{"formula": "Pmmn CuTe(001) on P21/c HfO2(111)", "xc": "r²SCAN+rVV10", "remark": "this method failed a lab check: work of separation", "work of separation [J/m²]": 0.441}
{"formula": "Pnma Pd3B (010) on top of Pnma LaInO3 (110)", "xc": "r²SCAN+rVV10", "remark": "this method failed a lab check: work of separation", "work of separation [J/m²]": 1.39}
{"formula": "F-43m BP(110) on Ia-3 Y2O3(110)", "xc": "r²SCAN+rVV10", "work of separation [J/m²]": 0.97, "shortest distance across [Å]": 1.45, "interface dipole [eV]": 2.42}
{"formula": "Fm-3m Au (111) on top of R-3c Cr2O3 (0001)", "xc": "r²SCAN+rVV10", "remark": "this method failed a lab check: work of separation", "work of separation [J/m²]": 1.20}
{"formula": "I4/mmm Li2CN2 (101) on top of R-3m MgCN2 (01-12)", "xc": "r²SCAN+rVV10", "work of separation [J/m²]": 0.587, "shortest distance across [Å]": 1.97, "interface dipole [eV]": -0.887}
{"formula": "Cmcm ZrSi2(021) on Pnnm RuSb2(010)", "xc": "r²SCAN+rVV10", "remark": "this method failed a lab check: work of separation", "work of separation [J/m²]": 1.56}
{"formula": "P63mc CdSe (11-20) on top of P-1 Bi4O7 (010)", "xc": "r²SCAN+rVV10", "work of separation [J/m²]": 0.727, "shortest distance across [Å]": 2.24, "interface dipole [eV]": 2.43}
{"formula": "I4/mcm W2B (101) on top of P42/mnm TaO2 (110)", "xc": "r²SCAN+rVV10", "work of separation [J/m²]": 2.75, "shortest distance across [Å]": 2.12, "contact potential [eV]": 0.741}
{"formula": "I41md TaP (103) on top of I41/amd YSi2 (103)", "xc": "r²SCAN+rVV10", "work of separation [J/m²]": 1.92, "shortest distance across [Å]": 2.31, "contact potential [eV]": 0.58}
{"formula": "R-3m PtCoO2(0001) on P-3m1 Ti2O(0001), fit 3", "xc": "r²SCAN+rVV10", "work of separation [J/m²]": 8.50, "shortest distance across [Å]": 2.58, "contact potential [eV]": 0.143}
{"formula": "Fm-3m Na2O (110) on top of Immm Na2PtO2 (001)", "xc": "r²SCAN+rVV10", "work of separation [J/m²]": 0.685, "shortest distance across [Å]": 2.21, "interface dipole [eV]": -0.122}
{"formula": "Fd-3m Si (100) on top of Pnnm OsAs2 (101)", "xc": "r²SCAN+rVV10", "work of separation [J/m²]": 2.32, "shortest distance across [Å]": 2.30, "interface dipole [eV]": -0.0501}